First-principles data

CaSc2Te2Br4 (C2/m)
functional: DFT-r2SCAN
net magnetic moment: 0.00 μB/formula unit

Ba2LaZr3AsO8 (Pmma)
functional: DFT-r2SCAN
total spin moment: 0.00 μB per formula unit

lead indium plutonium chloride PbInPuCl6 (P-31c)
functional: r2SCAN+U
total magnetic moment: 5.00 μB per formula unit

NaMg(SO4)2 (P-3m1)
functional: DFT-r2SCAN
net magnetic moment: 1.00 μB per formula unit